Be1 Hg1 P1 (space group P6_3/mmc, hexagonal) by revTPSS -> cell volume 103.8 Å³, number of formula units Z 2, volume per atom 17.30 Å³
Ge1 Ni1 Pt3 (space group Pnma, orthorhombic) by DFT-r2SCAN -> cell volume (20 atoms) 289.4 Å³
Al2 Cs1 F5 O1 (space group I-4m2, tetragonal) by DFT-HSE06 -> cell volume 475.6 Å³, number of atoms in the cell 36
ε-titanium hydride (space group I4/mmm, tetragonal) by DFT-r2SCAN -> cell volume (Z = 2) 42.59 Å³